formula; space group; case; method; result
Ti3MnIr4; No. 123; -; r2SCAN; "average Bader volume of Ti 8.7 Å^3; average Bader volume of Mn 10.1 Å^3; average Bader volume of Ir 20.5 Å^3"
Pt3Co3Ni4; No. 156; constrained to the Fe3Co3Ni4 lattice; r2SCAN; computed electronic band gap 0.0 eV